DFT results

Formula, Space group, Functional, Result, experiment
rubidium strontium uranium telluride Rb₂SrUTe₄, "P2/m, #10", DFT-HSE06, calculated smallest direct gap 1.83 eV, -
Zn4InGaO7, P63/mmc, DFT-HSE06, calculated smallest direct gap 2.79 eV; calculated E_g^SOC 2.78 eV, "Zn4InGaO7 (amorphous): optical gap = 2.85 eV (298 K, nominal target composition, film Zn content differs, Tauc plot)"